Computed values

- orthorhombic Ga$_8$Rh$_3$Er$_3$ (Immm, #71): r²SCAN (remark: 4f moments left out) magnetic moment 0.00 μB per formula unit
- Ti2AlB2 (P63/mmc): r2SCAN+rVV10 magnetic moment 0.00 μB per formula unit
- triclinic ReNbO$_6$ (P-1, #2): r2SCAN+rVV10 magnetic moment 0.00 μB per formula unit
- monoclinic Bi$_3$AsTe$_3$S$_3$ (Cm, #8): rev-vdW-DF2 magnetic moment 0.00 μB per formula unit